Calculated properties

MgZn3S4 in R3m, on the lattice of MgZn3Se4 by GGA-PBEsol => lowest ω<sub>opt</sub>(Γ) (< 0 if imaginary) 53.89 cm-1
Hf4Bi2SbP in P-3m1 by r²SCAN => optical reflectivity R at 450 nm 48 %, optical reflectivity R at 550 nm 46 %, optical reflectivity R at 633 nm 47 %, optical reflectivity R at 650 nm 48 %
rock-salt NbC (110) in No. 225, outermost layer NbC, subsurface NbC by r²SCAN => workfunction 3.79 eV; vs expt.: NbC (Fm-3m): work function = 3.8 eV
AgIn2SbTe2 in I-4m2 by r²SCAN => mass per unit volume 5.73 g/cm³, E<sub>hull</sub> (compound itself excluded from the hull) 9 meV atom⁻¹, cohesive energy 2.78 eV per atom
AgGaCl<sub>3</sub>Br in No. 1 by HISS => lowest ω<sub>opt</sub>(Γ) (< 0 if imaginary) 23.93 cm-1
HfNb<sub>5</sub>Mo<sub>6</sub> in No. 71 by r²SCAN => DOS at E<sub>F</sub> with SOC 0.71 per eV per atom
AgTe₂Tm in P-42₁m, no. 113 by r2SCAN+rVV10 and r2SCAN => effective longitudinal optical phonon frequency 18 meV
MgTiPtGa in No. 216 by r²SCAN => unscreened plasma energy of the conduction electrons 4.34 eV, energy of the lowest plasmon mode 14.26 eV, opaque-surface solar absorptance α<sub>sol</sub> 46 %, visible light transmission (VLT) through a 10 nm film 34 %, ⟨ε<sub>2</sub>^inter⟩ (800–2500 nm) 29
IrSbS<sub>4</sub> in No. 12, temp. 600 K by r2SCAN+rVV10 => κ<sub>L</sub> along a 5.2 W/(m·K), κ<sub>lat</sub> (b axis) 20 W/(m·K), lattice thermal conductivity along the c axis 20 W/(m·K)
Ni<sub>4</sub>GaSi in No. 26 by r²SCAN => E<sub>form</sub> -0.44 eV per atom
NaLi<sub>2</sub>AgI<sub>4</sub> in No. 121 by r²SCAN => electron band mass 0.34 mₑ
a-Ga–Sn–In–O (14.8 at.% Ga, 14.8 at.% Sn, 7.4 at.% In and 63 at.% O) by r2SCAN+rVV10 (remark: a learned potential made the glass) => dens. 6.23 g/cm³